Calculated properties

At the optB88-vdW level, YCrSi (P4/nmm, tetragonal) (remark: not the ground state; doubtful) shows an average DOS within approximately ±0.2 eV of the Fermi level of 1.231 states/eV per atom.
At the HSE06 level, LaSrMg4 (F-43m, cubic) shows an average DOS within approximately ±0.2 eV of the Fermi level of 0.535 states/eV per atom.
At the r2SCAN level, BaZn(SeO4)2 (R-3, rhombohedral) (at 600 K) shows a median MFP of heat-carrying phonons of 4.6 nm, a median group speed of heat-conducting phonon modes of 2.1 km s⁻¹ and a median relaxation time τ of the heat carriers of 1.8 ps.
According to r2SCAN, the (210) surface of KBaYMoO6 (F-43m, cubic) has a specific surface energy of 1.15 J m⁻².
At the r2SCAN + spin-orbit coupling level, mobile electrons in Sb2Te2S (R-3m, rhombohedral) (remark: The undoped crystal's own electrons and holes change the coefficient by 10 μV/K or more up to 10¹⁸ per cm³ at 300 K, up to 10¹⁹ at 600 K and up to 10¹⁹ at 900 K, and the second set's often at heavier doping and lower temperature too. Those values hang on the gap, and on giving electrons and holes the same relaxation time. r2SCAN usually makes a gap too narrow. HSE06 gives these bands a gap of 0.15 eV) shows a (S²σ/τ)_max at T = 300 K subject to abs(S) ≥ 100 μV/K of 1.5 ×10¹⁰ W/(m K² s) and a (S²σ/τ)_max at T = 600 K subject to abs(S) ≥ 100 μV/K of 11 ×10¹⁰ W/(m K² s).
According to HSE06 + spin-orbit coupling, the ZnTe/In0.125Al0.875As0.125P0.0625Sb0.8125 heterojunction, (110) orientation, at the in-plane lattice constant of GaAs0.125Sb0.875 has a valence-band edge of ZnTe above that of In0.125Al0.875As0.125P0.0625Sb0.8125 of -0.410 eV, a calculated band gap Eg of ZnTe of 2.01 eV and a calculated band gap Eg of In0.125Al0.875As0.125P0.0625Sb0.8125 of 1.35 eV.
At the r2SCAN+rVV10 level, InGaTe2 (P-3m1) shows a crystallographic density Dx of 5.50 g/cm³, a signed distance to the hull of all other phases (positive above) of 24 meV per atom and an E_coh of 3.06 eV/atom.
According to r2SCAN, Y6SiAs2Se3 (C2/m, monoclinic) has a main component Vzz of the EFG tensor at Si of 0.22 ×10²¹ V/m², a quadrupole asymmetry parameter for silicon of 0.16, a main component Vzz of the EFG tensor at As of 1.26 ×10²¹ V/m², a quadrupole asymmetry parameter for arsenic of 0.24, an As NQCC (absolute value) of 9.50 MHz and a position of the highest-frequency peak in the arsenic NQR spectrum of 4.80 MHz.
According to r2SCAN, AgCNH2S2 (I-42d, tetragonal) has an electron Fröhlich coupling constant of 2.01, a stabilisation energy of the electron polaron of 45 meV and an electron polaron effective mass of 1.1 mₑ.
According to r2SCAN, ZrNbO4F (P222_1, orthorhombic) has an E_hull of 37 meV per atom, an E_coh of 6.82 eV/atom and a crystallographic density Dx of 4.75 g/cm³.
According to r2SCAN+rVV10, Sr2Ca2SbAsO (I4mm) (at 600 K) has an a-axis κph within one 100 nm crystallite of 1.8 W m⁻¹ K⁻¹, a lattice thermal conductivity κL of an individual 100 nm crystallite along the b axis of 1.8 W m⁻¹ K⁻¹ and a lattice thermal conductivity κL of an individual 100 nm crystallite along the c axis of 0.81 W m⁻¹ K⁻¹.
At the r2SCAN+rVV10 level, C4H6O3 (P21/c) shows a mean Bader effective charge QB of C of 0.79 e, a mean Bader effective charge QB of H of 0.07 e and a mean Bader effective charge QB of O of -1.19 e.
At the HSE06 level, Ba2GaSbS5 (Cmc2_1, orthorhombic) shows a calculated band-gap energy of 1.99 eV.
At the HSE06 level, Cl substituting for O (5-fold site) in Ba2YZrO6 (C2/m) (1 in 18) shows an average DOS within approximately ±0.4 eV of the Fermi level of 0.564 states/eV per atom.
At the r2SCAN level, Li2CaNpS4 (I-4m2, tetragonal) shows an E(VB) − E(VB−1) in the spin channel of the valence-band maximum of 0.11 eV.
At the r2SCAN+U shifted to the HSE06 gap level, Li3Ni(CO3)(PO4) (P2_1/m, monoclinic) shows a threshold energy for direct absorption of 1 per micrometer of 5.95 eV, a calculated absorption edge offset above Eg of 0.28 eV, a threshold energy for direct absorption of 10 per micrometer of 6.26 eV, an α_direct at λ = 589 nm of 0.00 per μm and an ideal solar cell efficiency for a 0.5 μm thick absorber with direct absorption only of 0.0 %.
At the r2SCAN level, the (001) surface of La2SnO2S3 (Pnma, orthorhombic) (terminated by half a layer of La4S6, with Sn beneath) shows a shift of the outer La atoms toward the vacuum, relative to the slab midplane of -0.38 Å.
According to r2SCAN, Zr5CN4 (R-3m, rhombohedral) has a bulk resistivity at room temperature of 17.0 micro-ohm cm.
According to r2SCAN, Ba2Cu3AgO4 (C2/m, monoclinic) (-2% uniaxial strain along [010]) has a first-shell Ag bond distance (max.) of 2.101 Å and an avg. transverse strain εT of 0.535 %.
According to r2SCAN, YRh5In4 (P4/mmm, tetragonal) has a formation energy from the elements of -0.58 eV/atom.
At the HSE06 level, AgSbTeO6 (P-31c, trigonal) shows a calculated minimum direct band gap of 1.90 eV and a calculated fundamental gap including spin–orbit effects of 1.85 eV.
At the r2SCAN level, BaMg2InSi (I4mm, tetragonal) shows a Mg NQCC (absolute value) of 3.32 MHz, a position of the highest-frequency peak in the magnesium NQR spectrum of 0.884 MHz, a main component Vzz of the EFG tensor at In of -0.55 ×10²¹ V/m², a quadrupole asymmetry parameter for indium of 0.00, an In NQCC (absolute value) of 10.3 MHz and a position of the highest-frequency peak in the indium NQR spectrum of 1.72 MHz.
According to r2SCAN, yttrium scandium aluminum garnet (Ia-3d, cubic) has an E_hull of 0.0 meV per atom, an E_coh of 6.97 eV/atom and a crystallographic density Dx of 4.46 g/cm³.
At the r2SCAN level, SrRh2InSi (P4/nmm, tetragonal) shows a main component Vzz of the EFG tensor at Sr of 3.80 ×10²¹ V/m², a quadrupole asymmetry parameter for strontium of 0.00, a Sr NQCC (absolute value) of 28.0 MHz, a position of the highest-frequency peak in the strontium NQR spectrum of 4.67 MHz, a main component Vzz of the EFG tensor at In of -3.67 ×10²¹ V/m² and a quadrupole asymmetry parameter for indium of 0.00.